{"formula": "Mg2NiGa3", "sg": "Pmm2", "case": "fixed Mg2PdGa3 cell", "xc": "HSE12+SOC", "calculated electronic band gap [eV]": 0.00}
{"formula": "RbTbCdTe3", "sg": "Cmcm", "xc": "r2SCAN+rVV10", "heat capacity per unit mass at constant volume and 298 K [J/(g K)]": 0.199}
{"formula": "RbBiCrCl6", "sg": "C2", "xc": "HSE06", "calculated electronic band gap [eV]": 3.18}
{"formula": "NaZnVF6", "sg": "P-31c", "xc": "r2SCAN+SOC", "orbital magnetic moment of vanadium with spins along c [μB]": -0.025, "V orbital moment for magnetization along [1 −1 0] [μB]": -0.040}